First-principles data

## Mo4SiB (P4/mcc)
DFT-r2SCAN results
Bader partial charge averaged over Mo sites: 0.41 e
Bader partial charge averaged over Si sites: -0.64 e
Bader partial charge averaged over B sites: -1.01 e